NiPt2 (I41/amd) by r2SCAN → unit cell volume 334.8 Å³, number of atoms in the cell 24
ScAl4InN6 (Cm) by PBE → cell volume (Z = 2) 236.2 Å³, volume per atom 9.841 Å³
CrF3 (R-3c) by optB88-vdW → cell volume V (hexagonal axes) 278.6 Å³, number of formula units Z 6
La2SI2 (P-3m1) by PBE → unit cell volume (Z = 1) 187.5 Å³, volume per atom 37.50 Å³